{"compound": "SrPbRu2O6", "space_group": "#121", "method": "SevenNet-l3i5 (machine-learned potential)", "unit cell volume [Å³]": 252.8, "number of atoms in the cell": 20}
{"compound": "Sc3Ga2Al3N8", "space_group": "#35", "method": "r2SCAN meta-GGA", "unit cell volume [Å³]": 388.3, "number of formula units Z": 2, "volume per atom [Å³]": 12.13}
{"compound": "In4As3Sb", "space_group": "#115", "method": "DFT (PBEsol)", "unit cell volume [Å³]": 238.0, "number of formula units Z": 1}
{"compound": "HfGeN2", "space_group": "P4/mmm", "method": "DFT-LDA", "volume of the conventional unit cell (Z = 1) [Å³]": 45.28}
{"compound": "AgCu2Ga", "space_group": "#187", "method": "PET-OMAD-S (machine-learned potential)", "cell volume V (4 atoms) [Å³]": 55.03}
{"compound": "Na3Sm2(BO3)3", "space_group": "#46", "method": "r2SCAN meta-GGA", "volume of the unit cell (68 atoms) [Å³]": 787.4}
{"compound": "Al2PAs", "space_group": "#160", "method": "RPBE", "volume of the unit cell (hexagonal axes, 12 atoms) [Å³]": 272.0}
{"compound": "SrMgH4", "space_group": "#36", "method": "r2SCAN meta-GGA", "cell volume V [Å³]": 297.4, "number of atoms in the cell": 24, "volume per atom [Å³]": 12.39}
{"compound": "rokühnite (H4FeO2Cl2)", "method": "DFT (PBE)", "unit cell volume (18 atoms) [Å³]": 245.6}
{"compound": "PtCu2P2", "space_group": "#140", "method": "r2SCAN+rVV10", "cell volume V [Å³]": 291.8, "number of formula units Z": 4}
{"compound": "Ca2PdH4", "space_group": "#107", "method": "r2SCAN meta-GGA", "unit-cell volume [Å³]": 176.4, "number of formula units Z": 2}
{"compound": "GaSeCl", "space_group": "#11", "method": "r2SCAN+D3(BJ)", "volume of the conventional unit cell [Å³]": 156.4, "number of formula units Z": 2}
{"compound": "TiVH4", "space_group": "#123", "method": "r2SCAN meta-GGA", "unit cell volume (6 atoms) [Å³]": 41.22}
{"compound": "BaCu2Al", "space_group": "#166", "method": "HSE06 hybrid DFT", "volume of the conventional unit cell (hexagonal axes, Z = 3) [Å³]": 282.8}
{"compound": "TiGeSi", "space_group": "#12", "method": "DFT (PBEsol)", "unit cell volume (Z = 4) [Å³]": 176.9}
{"compound": "Sb2OSe2", "space_group": "#129", "method": "MACE-MPA-0+D3(BJ) (machine-learned potential)", "unit cell volume [Å³]": 218.6, "number of atoms in the cell": 10, "volume per atom [Å³]": 21.86}
{"compound": "SrPdRuGe2", "space_group": "#119", "method": "MACE-MPA-0 (machine-learned potential)", "unit cell volume (Z = 2) [Å³]": 199.1, "volume per atom [Å³]": 19.91}
{"compound": "chalcopyrite ZnSiP2", "method": "optB88-vdW", "cell volume V (Z = 4) [Å³]": 309.1}
{"compound": "Sr2FeSO6", "space_group": "Fm-3m", "method": "DFT (PBEsol)", "unit cell volume [Å³]": 432.7, "number of atoms in the cell": 40, "volume per atom [Å³]": 10.82}
{"compound": "GeSc2SeTe3", "space_group": "#44", "method": "DFT (PBE)", "unit cell volume [Å³]": 395.3, "number of formula units Z": 2}
{"compound": "TiAl", "space_group": "#47", "method": "DFT (PBEsol)", "unit cell volume (6 atoms) [Å³]": 97.79}
{"compound": "SrHg2Bi", "space_group": "Cmcm", "method": "r2SCAN meta-GGA", "cell volume V (Z = 4) [Å³]": 468.3, "volume per atom [Å³]": 29.27}
{"compound": "MgCdZr2Ni4In2", "space_group": "#38", "method": "DFT (PBEsol)", "volume of the conventional unit cell (20 atoms) [Å³]": 330.6}
{"compound": "MgHfAs2", "space_group": "#227", "method": "r2SCAN meta-GGA", "conventional cell volume (Z = 16) [Å³]": 1306}